Simulation summary

| Formula | Symmetry | Functional | Isochoric heat capacity (50 K) [J/(mol K)] | Isochoric heat capacity (100 K) [J/(mol K)] | Isochoric heat capacity (200 K) [J/(mol K)] | Isochoric heat capacity (298 K) [J/(mol K)] | Isochoric heat capacity (600 K) [J/(mol K)] | Isochoric heat capacity (1000 K) [J/(mol K)] |
|---|---|---|---|---|---|---|---|---|
| KBa4Sb3O | I4/mcm | r²SCAN+rVV10 | 121.5 | 180.0 | 209.7 | 217.8 | 222.3 | 224.1 |
| GeAsTe3 | P2_1/m | r²SCAN+rVV10 | 67.0 | 103.0 | 118.5 | 122.0 | 124.0 | 124.5 |
| V4SiSe8 | F-43m | r²SCAN | 82 | 191 | 276 | 300 | 318 | 322 |
| AlSe | P6_3/mmc | r²SCAN+rVV10 | 13.4 | 25.8 | 39.6 | 44.6 | 48.4 | 49.4 |
| La3Al5O12 garnet | - | r²SCAN | 36 | 116 | 270 | 360 | 456 | 482 |
| CsCuNpS3 | Cmcm | r²SCAN+rVV10 | 51.0 | 94.2 | 129.6 | 139.8 | 147.0 | 148.8 |
| NdTm3S6 | P2_1/m | r²SCAN | 65 | 143 | 211 | 231 | 244 | 248 |
| Ti8GeSi7 | P-1 | r²SCAN | 29 | 134 | 282 | 338 | 382 | 394 |